Simulation summary

[HSE06] BaTeI in C2/m, no. 12, Va_Ba× defect, 30-atom cell: calculated max. energy gap near EF = 1.931 eV, calculated energy of the lowest unoccupied state relative to the highest occupied state = 1.931 eV
[r²SCAN] Ba₅Ag₂Zn₅ in C2/m, no. 12: DOS(EF) = 0.68 per eV per atom
[HSE06] MnInCr₄Se₈ in F4̄3m, no. 216: calculated energy gap = 0.00 eV
[HSE06] copper germanium selenide in Cmc2₁, no. 36: calculated min. direct gap = 0.933 eV [experimental value: Cu2GeSe3 (Imm2): band gap 0.8 eV (thermal gap)]
[r²SCAN+rVV10] C₁₆H₂₄Cu₃N₂O₂₂ in P1̄, no. 2: ΔHf = -0.68 eV per atom
[r²SCAN] FrRbTeF6 in P3: calculated direct gap Eg^dir = 5.26 eV, calculated band gap including spin-orbit coupling = 4.99 eV, calculated direct gap Eg,dir with spin-orbit coupling included = 5.11 eV
[r²SCAN+rVV10] W₃MoSe₆S₂ in P3m1, no. 156, at 300 K: third- to second-order force ratio F3/F2 in percent at classical thermal displacements = 12, four-phonon percentage of the total scattering rate of heat-carrying phonons = 2, coherence contribution to lattice thermal conductivity in percent = 0.00
[r²SCAN] CaMg₂P₂ in P3̄m1, no. 164, at 600 K: lattice contribution to the thermal conductivity = 4.0 W/m-K, isotopically pure κph = 4.0 W/m-K, phonon thermal conductivity κph in grains of size 100 nm = 3.2 W/m-K, thermal diffusivity of the lattice = 2.1 mm²/s, CV = 1.87 MJ/(m³ K), heat-capacity-weighted anharmonic phonon linewidth as a percentage of frequency = 2.6
[r²SCAN] ScTaN₂ in P6₃/mmc, no. 194: incompressibility = 293 GPa
[r²SCAN+rVV10] BiCuSe₂ in Pnma, no. 62: calculated direct gap Eg^dir = 0.72 eV, calculated band gap including spin-orbit coupling = 0.36 eV
[HSE06] Ba2Ca2As2O in I4/mmm: calculated direct gap Eg^dir = 1.08 eV
[r²SCAN] EuNi2Si2N in I4/mmm: unscreened free-carrier plasma energy ħω_p = 3.43 eV, lowest principal unscreened plasma frequency = 2.40 eV, lowest bulk plasmon energy = 16.73 eV, Q_LSP (−ε′/ε″) at 633 nm = 0.24, solar absorptance of an opaque sample = 48 %, T_vis of a 10 nm film = 51 %
[r²SCAN+rVV10] orthorhombic Nb₂C (100) grown on bcc Mo (100): ideal work of separation (W_sep) = 5.24 J m⁻², shortest film–substrate distance = 2.28 Å, CPD = -0.547 eV
[r²SCAN+SOC] C2H8N2O3 in Pna21: spin splitting of the valence band = 0.00 meV, conduction-band spin splitting Δc = 0.00 meV
[r²SCAN] Ca2Pd3P3 in Immm: small-sphere absorption in water over the 400–700 nm range = 18 μm²/μm³, small-sphere absorption in water over the 700–1350 nm range = 9.5 μm²/μm³
[HSE06] Na₄GaCl₅ in C2/m, no. 12: calculated energy gap = 4.68 eV
[r²SCAN] PuH₂CP₂O₆ in C2/m, no. 12: ΔHf = -2.06 eV per atom
[r²SCAN] Sc₃Pd₄Ga₂ in C2/m, no. 12: average Bader charge of Sc = 1.59 e, average Bader charge of Pd = -1.19 e, average Bader charge of Ga = 0.00 e
[r²SCAN+U] MgMn₃O₇ in R3̄, no. 148: hydrostatic pressure coefficient of the energy gap = 14.5 meV/GPa, calculated volume deformation potential of the band gap aV = -1.34 eV, calculated direct-gap volume deformation potential aV = -1.86 eV, normalized volume derivative of the magnetic moment, (V/M)(dM/dV) = 0.23, B = 92.2 GPa
[r²SCAN with HSE06 band edges] hexagonal tungsten bronze-type aluminum fluoride, Be_Al defect, site 4a at 0 0 0 (remark: further charges may be stable): (0/−) acceptor level above the valence band = 3.81 eV, (0/−) acceptor level below the conduction band = 6.45 eV
[r²SCAN] Y₃ZrAs₄ in Cmmm, no. 65: ΔHf = -1.68 eV per atom
[HSE06] Cs2Sc2HfS6 in C2/m: calculated energy gap = 2.58 eV
[PBEsol] ScZnAlO4 in R3m: lowest optical phonon frequency at Γ (imaginary shown as negative) = 108.4 1/cm, relative permittivity εr (electronic contribution, averaged over directions) = 4.096, average κL at room temperature = 17.05 W/m-K, phonon thermal conductivity perpendicular to the c-axis at room temperature = 20.09 W/m-K, c-axis κ_lat at room temperature = 10.97 W/m-K, mean phonon thermal conductivity κph at room temperature, excluding phonon-isotope scattering = 17.37 W/m-K
[HSE06+SOC] AlSiP in R3m, electrons: highest power factor normalised by the relaxation time at room temperature = 27 ×10¹⁰ W/(m K² s), highest power factor normalised by the relaxation time at 600 K = 65 ×10¹⁰ W/(m K² s), highest power factor normalised by the relaxation time at 900 K = 98 ×10¹⁰ W/(m K² s)
[HSE06] Na₃LiHf₂Se₆ in C2/m, no. 12: calculated direct gap Eg^dir = 2.45 eV, calculated band gap including spin-orbit coupling = 2.07 eV, calculated direct gap Eg,dir with spin-orbit coupling included = 2.42 eV
[r²SCAN+rVV10] NaNbOBr₄ in C2, no. 5: Nb–O nearest-neighbor distance = 1.77 Å, Nb–Br nearest-neighbor distance = 2.55 Å, Na–Br nearest-neighbor distance = 3.13 Å
[r²SCAN shifted to the HSE06 gap] Tl₂ScInO₆ in R3, no. 146: refractive index perpendicular to the c axis at 589 nm = 2.48, c-axis refractive index at 589 nm = 2.34
[r²SCAN] SmCu2Si2 in I4/mmm, (112) surface: γ_surf = 1.54 J m⁻²
[r²SCAN] Ca6Au2Ga in Fmmm: density of states at the Fermi level with spin-orbit coupling = 0.52 per eV per atom
[r²SCAN+rVV10] BaAg2SiTe2S2 in C2: incompressibility = 38 GPa
[r²SCAN] Ni₃Au₂Zn₄ in C2/m, no. 12: average volume per atom = 13.2 Å^3/atom
[r²SCAN] Co3PtAl4 in P4/mmm: PDOS(EF) of cobalt 3d orbitals per eV per atom of Co = 0.30, PDOS(EF) of platinum 5d orbitals per eV per atom of Pt = 0.099, PDOS(EF) of aluminum 3p orbitals per eV per atom of Al = 0.12